Simulation summary

Q: What does HSE06 give for Al3O4F (P-1)?
A: The computed direct gap E_g^dir is 8.26 eV.

Task: estimate the WC result for ZrNiGe half-Heusler.
Answer: harmonic mean of the directional hole effective masses 0.595 mₑ

Task: estimate the r2SCAN+rVV10 result for titanium monoselenide (TiSe) (P-6m2) (remark: doubtful).
Answer: density of states N(E) averaged over approximately E_F ± 0.2 eV 0.191 states/eV per atom

Q: What does PBEsol give for calcite lutetium borate (R-3c)?
A: The lattice parameter a is 4.921 Å, the unit-cell parameter c is 16.08 Å, the ρ_calc is 6.908 g/cm^3 and the mean nearest-neighbor separation is 1.553 Å.
As measured, it has a = 4.913, c = 16.214 Å (calcite type). As measured, LuBO3 (phase not stated) has a density of 6.9 g/cm³.